Simulation summary

[TASK] NaCuBi2O2Se2 (P-4m2): average electron effective mass = 0.30 m_0
[DFT-PBEsol] BaSr2Mg3O6 (C2): average electron effective mass = 0.39 m_0